Zr2FeNi3 in R-3m / GGA-PBEsol / magnetic moment 1.03 μB/formula unit
rock salt CrN in Fm-3m / optB88-vdW (remark: in its own antiferromagnetic order) / magnetic moment 0.00 μB/formula unit
BPS4 in I222 / r2SCAN+rVV10 / magnetic moment 0.00 μB/formula unit
NaTa3O5F in Immm / r²SCAN / magnetic moment 0.00 μB/formula unit